Computed values

According to hybrid DFT (HSE06), a vacancy of O next to interstitial H in InGaZnO4 [P2/m] (an ordered alloy) (remark: v_O–H_i(+3) may not be converged) has a net spin magnetic moment ms at defect charge +3 of 0 μB.

According to DFT (r2SCAN), AgRhS2 [P21/m, #11] has a 46 component of the elastic stiffness tensor in Voigt notation of -0.7 GPa.

At the hybrid DFT (HSE06) level, conduction electrons in Nd4O4Se3 [Amm2, #38] shows a 900 K Seebeck coefficient when doped to 1e+18 carriers per cubic centimeter of -633 μV/K, a 900 K Seebeck coefficient when doped to 1e+19 carriers per cubic centimeter of -436 μV/K, a 900 K Seebeck coefficient when doped to 1e+20 carriers per cubic centimeter of -246 μV/K and a 900 K Seebeck coefficient when doped to 1e+21 carriers per cubic centimeter of -86 μV/K.

At the r2SCAN+rVV10 level, SnGe2Br6 [P-3m1, #164] shows an E_above_hull of 38 meV atom⁻¹, a cohesive energy Ec of 2.89 eV per atom, a density ρ of 4.47 g/cm^3 and a ΔEf with SOC of -0.608 eV per atom.

According to MACE-MPA-0 (machine-learned potential), CaFe2Al3 [P4/mmm, #123] (+1.12% shear strain between [110] and [001]) has an E_strained − E_unstrained of 0.446 meV atom⁻¹ and a τ_shear of 0.815 GPa.

According to PET-OMat-S+D3(BJ) (machine-learned potential), 1T-HfSe2 has a wavenumber of the lowest-lying optical phonon at the Brillouin zone centre (negative if imaginary) of 88.44 cm-1.

At the DFT (r2SCAN) level, AgGa5Al2 [P1] shows a volume of 17.7 Å³ per atom.

According to hybrid DFT (HSE06), BaNi3Ag2 [P6/mmm, #191] (remark: doubtful: a missing or small moment may come from starting with too little spin, or none) has a volume of 18.0 Å³ per atom.

At the r2SCAN+U level, KNiPaO4 [Imma] shows an E_above_hull of 235 meV atom⁻¹, a density ρ of 6.15 g/cm^3 and a ΔEf with SOC of -2.601 eV per atom.

According to SevenNet-l3i5 (machine-learned potential), MgHg4Se2Te3 [I-4m2, #119] has a stiffness matrix element C44 of 16.61 GPa, a Poisson's ratio (Voigt–Reuss–Hill average) of 0.354, a longitudinal wave velocity of the polycrystalline aggregate of 2.819 km/s, a polycrystalline transverse sound velocity of 1.339 km/s and a Debye temperature from elastic constants of 138.4 K.

At the DFT (r2SCAN) level, La2Rh3PdSn4 [P-4m2, #115] shows a CIELAB lightness of 74, a CIELAB red-green coordinate a* of -4, a b* (CIELAB color) of 8 and a chroma in the CIE L*a*b* colour space of 9.

At the DFT (r2SCAN) level, TcCo2B [Cmcm, #63] shows a density ρ of 9.28 g/cm^3, an E_compound − E_competing phases of 83 meV atom⁻¹, a cohesive energy Ec of 5.60 eV per atom and a N(EF) of 0.90 per eV per atom.

According to DFT (r2SCAN), ScZrNO2 [Imma, #74] has a ΔEf of -2.86 eV per atom.

At the DFT-PBEsol level, Cs5AuAs2 [R-3m, #166] shows a ΔEf of -0.41 eV per atom.

According to DFT (r2SCAN), LaV3O9 [P21/m] (at 300 K) has a κL,a of 1.5 W/mK, a κph ∥ b of 2.6 W/mK and a phonon thermal conductivity parallel to c of 1.9 W/mK.

At the hybrid DFT (HSE06) level, Pd4Ag2ZnHg [P4/mmm, #123] (1 + 1 superlattice) (remark: doubtful: it relaxed to a cell whose proportions differ from the given one's by over 8%) shows a ΔEf of -0.36 eV per atom.

According to hybrid DFT (HSE06), NaYO2 [R-3m] has an effective mass of electrons of 0.42 m_e.

At the DFT (r2SCAN) level, Er3CrS6 [Pnnm, #58] shows a ΔEf of -2.06 eV per atom.

At the DFT (r2SCAN) level, Zr4SnS8 [R-3m, #166] shows a plasma frequency of 2.58 eV, a root-mean-square Fermi velocity of 3.88 ×10⁵ m/s, a resistivity–mean free path product (ρλ) of 29.8 ×10⁻¹⁶ Ω m², a smallest principal plasma frequency of 0.55 eV, a maximum plasma frequency of 3.14 eV and a resistivity scaling figure of merit ρλ for the best axis of 20.2 ×10⁻¹⁶ Ω m².

According to DFT (r2SCAN), RuCuZnAl [Pmmm, #47] (remark: metallic, and in good metals electrons carry most of the heat) has a ratio of bulk modulus to shear modulus of 2.09, a longitudinal wave speed cL of 5.92 km/s, a transverse speed of sound of 3.20 km/s, a mean sound velocity vm of 3.58 km/s, a Debye temperature TD of 453 K and a minimum lattice contribution to the thermal conductivity of 1.2 W/mK.

According to r2SCAN+U, InTi2F8 [Immm, #71] has a mean In Bader volume of 28.2 Å3, a mean Ti Bader volume of 8.3 Å3 and a mean F Bader volume of 16.9 Å3.

At the DFT (r2SCAN) level, Mg9W12(OH)2S24Br16 [P3] shows a ΔEf of -1.27 eV per atom.

At the DFT (r2SCAN) level, AlVO4 [Cmcm, #63] (at 300 K) shows a lattice contribution to the thermal conductivity along a within one grain of size 100 nm of 15 W/mK, a phonon thermal conductivity in the b direction inside one 100 nm grain of 13 W/mK and a single-grain lattice thermal conductivity κl (c axis, 100 nm grain) of 14 W/mK.

According to DFT-PBEsol, ZrPt5As [P4/mmm] has a volume of 16.3 Å³ per atom.

According to HSE06+BSE, C6H3F3 [C2/c, #15] (at 2 GPa) has an Eb (lowest direct exciton) of 2.357 eV, a lowest bright exciton energy of 3.969 eV and a real part of the complex refractive index at 589 nm with excitonic effects of 1.789.

According to r2SCAN+rVV10, CdNpBr6 [C2/m] has a hole effective mass mh* at 3° from [001] of 5.1 m_e, a b-axis hole mass mh,b of 10 m_e and a hole effective mass at 3° from the normal to the bc plane of 24 m_e.

At the DFT (r2SCAN) level, Ba6In2O [R-3] shows a density ρ of 4.93 g/cm^3, an E_compound − E_competing phases of 26 meV atom⁻¹, a cohesive energy Ec of 3.11 eV per atom and a N(EF) of 0.78 per eV per atom.

At the r2SCAN + SOC level, Na4CdUO6 [C2/m, #12] shows a r2SCAN-calculated gap including spin-orbit effects of 2.08 eV.

At the DFT (r2SCAN) level, the (010) surface of V2WO8 [Cm] shows a surface IP of 7.21 eV.

At the hybrid DFT (HSE06) level, Rb2(C6HO4Cl2)2(C6H2O4Cl2)·6H2O [P-1, #2] shows a theoretical direct gap Eg^dir of 2.03 eV and a theoretical band gap including spin-orbit coupling of 2.03 eV.

At the r2SCAN with HSE06 band edges level, a substitutional europium impurity at the yttrium site in Sr6Y2Ga4O15 [C2, #5] shows a zero-phonon line for hole capture in charge state -1 of 4.10 eV, a Franck–Condon shift for hole capture at charge -1 of 0.84 eV, a mean phonon energy of the q → q + 1 hole-capture transition with q = -1 of 63 meV and a luminescence band maximum for radiative capture of a hole by the defect with charge -1 of 3.26 eV.

At the r2SCAN+rVV10 level, Ca2Bi2Se5 [P-3m1, #164] (at 300 K) shows a phonon thermal conductivity of 2.4 W/mK, an isotopically pure lattice thermal conductivity of 2.4 W/mK, a lattice thermal conductivity of a polycrystal with 100 nm grains of 1.7 W/mK, a thermal diffusivity α (lattice only) of 1.7 mm²/s, a constant-volume heat capacity of 1.44 MJ/(m³ K) and a heat-capacity-weighted phonon–phonon linewidth in per cent of frequency of 1.9.